r2SCAN+rVV10 run on ZnCu3Mg2 (P63/mmc, hexagonal) finished: volume of the unit cell (12 atoms) = 170.9 Å³, volume per atom = 14.24 Å³
LAK run on Li2WO6Te (P21/c, monoclinic) finished: volume of the unit cell = 502.8 Å³, number of formula units Z = 4
r2SCAN run on Nb2PaK3O9 (P-3m1, trigonal) finished: unit cell volume (15 atoms) = 209.1 Å³, volume per atom = 13.94 Å³
r2SCAN run on RhMo (P4/mmm, tetragonal) finished: volume of the unit cell (Z = 1) = 28.97 Å³, volume per atom = 14.49 Å³